r²SCAN+rVV10 predicts that Cd8Al11Sn8As27 (space group I-4m2) has an enthalpy of formation of -0.3 eV atom⁻¹.
DFT (r2SCAN) gives BaAg5 (space group F-43m) a reflectance at 450 nm of 53 %, a reflectance at 550 nm of 59 %, a reflectance at 633 nm of 62 % and a reflectance at 650 nm of 63 %.
DFT-PBEsol gives FePdF6 (space group R-3) a net magnetic moment μ of 0.5 μ_B/atom.
hybrid DFT (HSE06) predicts that vacancy-ordered double perovskite Cs2TiBr6 has a calculated energy gap of 2.7 eV. As measured, it has a band gap of 1.8 eV (quasi-direct).
hybrid DFT (HSE06) gives Sc3CoPt2 (space group P4/mmm) a net magnetic moment μ of 0.1 μ_B/atom.
r²SCAN+D3(BJ) predicts that Bi2Te3-type In2Te3 (space group R-3m) (+2.25% uniaxial strain along [11-20], other dimensions held) has a density of states N(E) averaged over approximately EF ± 0.2 eV of 0.226 states/eV per atom, a strain energy Es of 3.565 meV/atom and a uniaxial tensile stress (negative in compression) of 1.617 GPa.
r²SCAN+rVV10 predicts that PbBrF (001) with a PtSi (100) overlayer has a shortest interatomic distance across the interface of 2.48 Å and a potential step due to the interface dipole of -0.10 eV.
DFT (r2SCAN) predicts that Li4NbO5 (space group C2/c) has an enthalpy of formation of -2.3 eV atom⁻¹.
DFT (r2SCAN) gives LaY4Pd5 (space group P4/mmm) a bandwidth of hyperbolic dispersion of 0.00 eV and an average interband dielectric loss factor ε″ over the 800–2500 nm band of 15.
DFT (r2SCAN) predicts that FeCoAg2 (space group I4/mmm) has an enthalpy of formation of 0.4 eV atom⁻¹.
G0W0 from r²SCAN (with r²SCAN's spin-orbit coupling added) gives LuB3O6 (space group Ibam) a calculated smallest direct gap from G0W0 with spin-orbit coupling of 8.45 eV and a calculated minimum direct gap minus fundamental gap from G0W0 with spin-orbit coupling of 0.46 eV.
phonons at Γ and the response to a field (r²SCAN) predicts that ZnBeO2 (space group I-42d) (temperature: 300, bands: hse06, carriers: electrons, doping: 19) has a DC dielectric constant specified in the AMSET settings of 8.5 and an effective polar optical phonon energy of 76 meV.